First-principles data

ZnSb2 in I4122, temperature: 300, mass of: Zn, mass: 112.4; Boltzmann equation in r²SCAN+rVV10, with Zn's mass set to 112.4 (remark: without scattering by electrons); phonon thermal conductivity along the b axis at T = 300 K from r²SCAN Boltzmann transport calculations with the mass of one atomic species modified 1.56 W m-1 K-1; lattice thermal conductivity along the c axis at 300 K (BTE, r2SCAN, one element's mass modified) 2.23 W m-1 K-1